Computed values

TaNbBi2 (space group Cm) was studied in WC, where its unit cell volume (16 atoms) equals 365.4 Å³.